Calculated properties

Bi2Ir3Ti3Sb in P3m1 / r2SCAN+D4 / unit cell volume 179.3 Å³ / number of atoms in the cell 9
CuBa2S3 in Immm / DFT-r2SCAN / unit cell volume (Z = 2) 323.3 Å³ / volume per atom 26.94 Å³